Sc-Co-Al compound Sc2CoAl3 [P63/mmc] by r2SCAN => unit cell volume 198.0 Å³, number of atoms in the cell 12
gallium germanide (Ga4Ge) [R-3m] by LDA => unit cell volume (hexagonal axes) 1001 Å³, number of formula units Z 9
Cr5Si3 [I4/mcm] by r2SCAN+rVV10 => volume of the conventional unit cell (32 atoms) 386.2 Å³
iron cobalt gallium silicide (Fe4Co8GaSi3) [R-3m] by r2SCAN => volume of the conventional unit cell (hexagonal axes, Z = 3) 531.4 Å³
indium tantalate [Pnc2] by PET-MAD-S 1.6 (machine-learned potential) => unit-cell volume (Z = 2) 144.7 Å³, volume per atom 12.06 Å³
Mn3Fe3Sb2P [P-6] by r2SCAN => unit-cell volume (Z = 1) 131.8 Å³
hafnium silver germanide (HfAgGe2) [P4/nmm] by SevenNet-l3i5 (machine-learned potential) => cell volume 146.8 Å³, number of formula units Z 2
gallium(III) selenide [C2/m] by vdW-DF2 => unit cell volume (20 atoms) 573.9 Å³
lanthanum gadolinium uranium oxide (LaGdUO6) [P-3m1] by r2SCAN => volume of the unit cell 248.2 Å³, number of atoms in the cell 18, volume per atom 13.79 Å³
molybdenum aluminum silicide (Mo2AlSi) [P4mm] by r2SCAN => unit cell volume 57.88 Å³, number of formula units Z 1
tin silicide (SnSi5) [P3m1] by PBE => volume of the unit cell 136.7 Å³, number of formula units Z 1
Sn5SiC4 [Cm] by r2SCAN => conventional cell volume 347.3 Å³, number of atoms in the cell 20
Fe3Co [Immm] by r2SCAN => unit cell volume 91.84 Å³, number of formula units Z 2
rocksalt ytterbium monosulfide [Fm-3m] by r2SCAN-L => unit-cell volume (Z = 4) 172.3 Å³, volume per atom 21.54 Å³
CsPbClBr2 [P4/mmm] by LDA => cell volume V 186.6 Å³, number of formula units Z 1
Sc4AlSeS2 [P2/m] by HSE06 => unit cell volume 154.4 Å³, number of formula units Z 1